DFT results

PET-OMat-S (machine-learned potential) predicts that InGaAlAs₃ [P6₃mc] has a lowest optical phonon at the zone centre (negative if imaginary) of 30.75 cm⁻¹.
r2SCAN+U predicts that PbNi(BO₃)₂ [R-3] has a net magnetic moment of 0.0 μB per atom.
r2SCAN gives Ca₄AuSn₈ [Pmm2] a volume of 28 Å³ per atom.
r2SCAN predicts that Ta₆Nb₂Au [C2/m] (remark: metallic, and in good metals electrons carry most of the heat) has a bulk over shear modulus of 3.40, a longitudinal sound speed of 4.26 km/s, a transverse sound speed of 1.96 km/s, a mean sound speed of 2.21 km/s, a Debye temperature of 251 K and a minimum lattice thermal conductivity of 0.67 W/(m K).
HSE06 predicts that CaHfIrO₆ [P-31c] has a calculated least direct gap of 2.06 eV.
HSE06 predicts that interstitial Cl in amorphous Sc2O3 (mean over sites) (remark: this method failed its lab check; a learned potential made the glass) has an effective correlation energy U (charge 0) of -1.03 eV.
r2SCAN predicts that Sc5Hf [C2/m] has a volume of 25 Å³ per atom.
r2SCAN+U predicts that Ag₂Ni₃F₈ [C2/m] has a gap slope with pressure of -17.4 meV/GPa, a calculated gap slope with log volume of 1.16 eV, a calculated least direct gap slope with log volume of 0.77 eV, a log moment slope with log volume of -0.01 and a hydrostatic bulk modulus of 66.6 GPa.
r2SCAN+rVV10 predicts that ZnInF₅·7H₂O [P-1] has an electron mass (at 25° from [111]) of 0.56 m_e, an electron mass (at 7° from [1−1−1]) of 0.57 m_e and an electron mass (at 9° from [01−1]) of 0.60 m_e.
r2SCAN+rVV10 predicts that non-crystalline Sn₀.₅₈In₀.₃₁Ge₀.₁₁O₁.₈₄₅ (remark: a learned potential made the glass) has a density of 6.440 g/cm³, a Young's modulus of 114.182 GPa, a mean coordination of the cations of 5.678, a mean bond length of 2.075 Å and a formation energy of -1.753 eV/atom.
HSE06+D3 gives C₄H₄O₂ [P-1] (P = 2 GPa) a calculated band gap of 5.1 eV.
r2SCAN+U predicts that Ca(VO)2(PO4)2 [Fdd2] has a spontaneous polarisation of 19.3 μC/cm² and a switching barrier upper bound of 15.4 meV/atom.
r2SCAN+U predicts that CuFeIn₂O₅ [P-6m2] has a largest atomic moment of 3.83 μB, a magnetisation of 0.00 T and a lead of parallel spins over the best other order of -194.2 meV per magnetic atom.
r2SCAN gives Y₂AuAl [Fm-3m] a volume of 24 Å³ per atom.
HSE06 predicts that indium(III) tungstate [Pbcn] (under biaxial strain of +3% in the (001) plane, other dimensions fixed) has a calculated band gap of 5.8 eV.
r2SCAN predicts that MoCr₂Pd₉ [P4/mmm] has a field gradient Vzz (Mo) of -0.50 ×10²¹ V/m², a field gradient's asymmetry (Mo) of 0.00, a quadrupole coupling size (Mo) of 0.268 MHz, a highest NQR line (Mo) of 0.080 MHz, a field gradient Vzz (Cr) of -0.43 ×10²¹ V/m² and a field gradient's asymmetry (Cr) of 0.00.